| Crystal | Symmetry | Functional | Direct absorption edge (α = 1 μm⁻¹) [eV] | Calculated optical absorption onset relative to E_g [eV] | Direct absorption edge (α = 10 μm⁻¹) [eV] | Direct optical absorption coefficient α at λ = 589 nm [per μm] | Limiting efficiency of a 0.5-micrometre-thick solar cell based on the direct absorption spectrum [%] |
|---|---|---|---|---|---|---|---|
| Fe2(C2O4)(HPO4)2·4H2O | P21/c | r2SCAN+U+rVV10 shifted to the HSE06 gap | 4.05 | 0.01 | 4.15 | 0.00 | 0.0 |
| C₁₂H₁₃ClN₂O₃ | P2₁, No. 4 | r2SCAN+rVV10 shifted to the HSE06 gap | 4.29 | 0.02 | 4.53 | 0.00 | 0.0 |
| Gd₃ScO₆ | R3̄, No. 148 | r2SCAN shifted to the HSE06 gap | 5.99 | 0.12 | 6.27 | 0.00 | 0.0 |
| C11H12Cl2 | P-1 | r2SCAN+rVV10 shifted to the HSE06 gap | 6.17 | 0.16 | 6.94 | 0.00 | 0.0 |
| LiNb3O8 | Cmcm | r2SCAN shifted to the HSE06 gap | 4.39 | 0.23 | 4.76 | 0.00 | 0.0 |
| C6H4N2O2S3 | P21/c | r2SCAN+rVV10 shifted to the HSE06 gap | 4.16 | 0.06 | 4.19 | 0.00 | 0.0 |
| Ca₂HgF₆ | Immm, No. 71 | r2SCAN shifted to the HSE06 gap | 6.08 | 0.99 | 6.37 | 0.00 | 0.0 |
| CsTcF₅ | Pmc2₁, No. 26 | r2SCAN shifted to the HSE06 gap | 4.23 | 0.00 | 4.49 | 0.00 | 0.0 |
| Ga₂MoO₄(SeO₃)₂ | Pnma, No. 62 | r2SCAN shifted to the HSE06 gap | 4.98 | 0.03 | 5.42 | 0.00 | 0.0 |
| C₆H₇O₂P | Pna2₁, No. 33 | r2SCAN+rVV10 shifted to the HSE06 gap | 5.05 | 0.03 | 5.08 | 0.00 | 0.0 |
| RbInI₃ | P1̄, No. 2 | r2SCAN+rVV10 shifted to the HSE06 gap | 2.95 | 0.02 | 3.30 | 0.00 | 5.1 |
| NaIO₂F₂ | Cmcm, No. 63 | r2SCAN shifted to the HSE06 gap | 6.28 | 0.26 | 6.34 | 0.00 | 0.0 |
| PbCd₃(CO₃)₄ | R32, No. 155 | r2SCAN shifted to the HSE06 gap + SOC | 4.95 | 0.03 | 5.26 | 0.00 | 0.0 |
| Na3LuSi2O7 | P63/m | r2SCAN shifted to the HSE06 gap | 6.21 | 0.53 | 7.44 | 0.00 | 0.0 |
| C₆H₂₄Cl₆N₃Sb | P1̄, No. 2 | r2SCAN+rVV10 shifted to the HSE06 gap | 4.71 | 0.11 | 4.76 | 0.00 | 0.0 |
| KSr2TaO5 | Immm | r2SCAN shifted to the HSE06 gap | 5.46 | 0.53 | 5.67 | 0.00 | 0.0 |
| MgHgO₂ | R3̄m, No. 166 | r2SCAN shifted to the HSE06 gap | 3.85 | 0.64 | 4.46 | 0.00 | 0.2 |
| RbAg₂Be₂F₇ | R32, No. 155 | r2SCAN shifted to the HSE06 gap | 4.97 | 0.67 | 6.20 | 0.00 | 0.0 |
| NaEuP₃O₉ | P1̄, No. 2 | r2SCAN shifted to the HSE06 gap | 4.48 | 1.49 | 10.20 | 0.00 | 0.4 |
| C₁₂H₁₄Cl₂N₂Sn | P2₁/c, No. 14 | r2SCAN+rVV10 shifted to the HSE06 gap | 3.72 | 0.14 | 4.16 | 0.00 | 0.5 |
| BaHI₂ | C2/m, No. 12 | r2SCAN+rVV10 shifted to the HSE06 gap | 5.12 | 0.53 | 5.33 | 0.00 | 0.0 |
| C₃₀H₂₈N₂O₁₄Zn₃ | P1̄, No. 2 | r2SCAN+rVV10 shifted to the HSE06 gap | 3.69 | 0.16 | 4.39 | 0.00 | 0.4 |
| Rb2LiAlF6 | R-3m | r2SCAN shifted to the HSE06 gap | 10.12 | 0.32 | 10.73 | 0.00 | 0.0 |
| BaMnSn2F8 | P-1 | r2SCAN+U+rVV10 shifted to the HSE06 gap | 4.74 | 0.21 | 5.02 | 0.00 | 0.0 |